r²SCAN predicts that Ta2CoRhGe2 [Pm] has a volume of the conventional unit cell (24 atoms) of 391.2 Å³.

r²SCAN gives LiFeTeBr [P4/nmm] a volume of the conventional unit cell (Z = 2) of 212.3 Å³.

PBEsol predicts that Zn2Pb2As3P [C2] has a volume of the conventional unit cell of 408.3 Å³, a number of atoms in the cell of 16 and a volume per atom of 25.52 Å³.

vdW-DF-C09 gives Ru2PdNi2Si10 [R3m] a volume of the conventional unit cell (hexagonal axes, 45 atoms) of 659.5 Å³.

LDA gives Sc2Pt2BiSb [P-4m2] a volume of the conventional unit cell (Z = 1) of 126.0 Å³.

HSE06 predicts that Ni12AlSi3 [P4/mmm] has a volume of the conventional unit cell (Z = 1) of 168.1 Å³.

LDA gives CaRu2Ge2 [I4/mmm] a volume of the conventional unit cell (Z = 2) of 174.1 Å³.

r²SCAN gives Cu2HgSnSSe3 [Aem2] a volume of the conventional unit cell (Z = 4) of 768.4 Å³.

r2SCAN+rVV10 predicts that C4H2BN [R3m] has a volume of the conventional unit cell (hexagonal axes) of 163.7 Å³ and a number of atoms in the cell of 24.

r²SCAN gives Hf2AlSi2 [Immm] a volume of the conventional unit cell of 165.8 Å³ and a number of formula units Z of 2.

PBEsol gives AlGa3AsSb3 [Pmm2] a volume of the conventional unit cell (8 atoms) of 216.4 Å³ and a volume per atom of 27.05 Å³.

r²SCAN gives Li3TcH7 [P1] a volume of the conventional unit cell (Z = 1) of 87.89 Å³.

rev-vdW-DF2 predicts that CTe2 [Pbcn] has a volume of the conventional unit cell (Z = 4) of 401.4 Å³ and a volume per atom of 33.45 Å³.

PBE predicts that ZnCdCu4O6 [Cm] has a volume of the conventional unit cell of 307.7 Å³ and a number of formula units Z of 2.

revTPSS gives CeRh3 [Pm-3m] a volume of the conventional unit cell of 64.24 Å³ and a number of formula units Z of 1.

r²SCAN gives MgMnRuGa [F-43m] a volume of the conventional unit cell of 231.2 Å³ and a number of atoms in the cell of 16.